Simulation summary

r2SCAN + spin-orbit coupling run on FeNi2GaN (space group #123) finished: orbital moment of Ni for c-axis magnetisation = 0.010 μ_B, orbital moment of N for c-axis magnetisation = 0.000 μ_B, m_orb(Ni) for M ∥ a = 0.010 μ_B, m_orb(N) for M ∥ a = 0.003 μ_B
r2SCAN + spin-orbit coupling run on Ni5PtAl2 (space group #55) finished: m_orb(Pt) for M ∥ a = 0.026 μ_B, Pt orbital moment for magnetization along the b axis = 0.024 μ_B
r2SCAN + spin-orbit coupling run on Sc3Zr2Fe2 (space group #12) finished: Zr orbital moment for magnetization along the b axis = -0.005 μ_B
r2SCAN + spin-orbit coupling run on TlMgVCl6 (space group #15) finished: V orbital moment for magnetization along the b axis = -0.035 μ_B
r2SCAN + spin-orbit coupling run on LaYCo8B2 (space group #191) finished: orbital moment of La for c-axis magnetisation = -0.015 μ_B, orbital moment of Y for c-axis magnetisation = -0.005 μ_B, m_orb(La) for M ∥ a = -0.009 μ_B, m_orb(Y) for M ∥ a = -0.006 μ_B
r2SCAN + spin-orbit coupling run on Sc2CoIn (space group #123) finished: orbital moment of Co for c-axis magnetisation = 0.046 μ_B, m_orb(Sc) for M ∥ a = -0.003 μ_B, m_orb(Co) for M ∥ a = 0.054 μ_B
r2SCAN + spin-orbit coupling run on kosmochlor (NaCrSi2O6) finished: Cr orbital moment for magnetization along [−0.03 0 1] = -0.027 μ_B, Cr orbital moment for magnetization along the b axis = -0.027 μ_B
r2SCAN + spin-orbit coupling run on CrCo5 (space group #38) finished: Cr orbital moment for magnetization along the b axis = -0.013 μ_B
r2SCAN + spin-orbit coupling run on orthorhombic cobalt ditelluride (space group #58) finished: m_orb(Co) for M ∥ a = 0.067 μ_B, Co orbital moment for magnetization along the b axis = 0.066 μ_B
r2SCAN + spin-orbit coupling run on BaAg2CrSe4 (space group #23) finished: orbital moment of Ag for c-axis magnetisation = 0.006 μ_B, orbital moment of Cr for c-axis magnetisation = -0.014 μ_B, orbital moment of Se for c-axis magnetisation = 0.002 μ_B, Ag orbital moment for magnetization along the b axis = 0.003 μ_B, Cr orbital moment for magnetization along the b axis = -0.010 μ_B
r2SCAN + spin-orbit coupling run on Hf2FeCu3Al2 (space group P3m1) finished: orbital moment of Fe for c-axis magnetisation = 0.033 μ_B, m_orb(Fe) for M ∥ a = 0.033 μ_B
r2SCAN + spin-orbit coupling run on Mg2CrTiN4 (space group #10) finished: Cr orbital moment for magnetization along the b axis = -0.023 μ_B
r2SCAN + spin-orbit coupling run on GaCr3VSe8 (space group #160) finished: orbital moment of V for c-axis magnetisation = -0.032 μ_B, m_orb(V) for M ∥ a = -0.042 μ_B
r2SCAN + spin-orbit coupling run on La2MnNi2 (space group Immm) finished: La orbital moment for magnetization along [−0.29 0 1] = -0.003 μ_B
r2SCAN + spin-orbit coupling run on Fe8Ni (space group #139) finished: orbital moment of Ni for c-axis magnetisation = 0.060 μ_B, m_orb(Ni) for M ∥ a = 0.059 μ_B
r2SCAN + spin-orbit coupling run on Mn2CoRu (space group #44) finished: m_orb(Co) for M ∥ a = 0.053 μ_B, m_orb(Ru) for M ∥ a = 0.038 μ_B, Co orbital moment for magnetization along the b axis = 0.055 μ_B